Calculated properties

monoclinic Ti₂CaF₁₀ (C2, monoclinic) by r²SCAN → field gradient Vzz (Ca) -1.53 ×10²¹ V/m², field gradient's asymmetry (Ca) 0.88, quadrupole coupling size (Ca) 1.51 MHz, highest NQR line (Ca) 0.296 MHz, field gradient Vzz (Ti) 8.68 ×10²¹ V/m², field gradient's asymmetry (Ti) 0.40
trigonal TaSc₂Ba₃O₉ (P3̄m1, trigonal) by r²SCAN → field gradient Vzz (Sc) -0.26 ×10²¹ V/m², field gradient's asymmetry (Sc) 0.00, quadrupole coupling size (Sc) 1.39 MHz, highest NQR line (Sc) 0.298 MHz, field gradient Vzz (Ta) 0.42 ×10²¹ V/m², field gradient's asymmetry (Ta) 0.00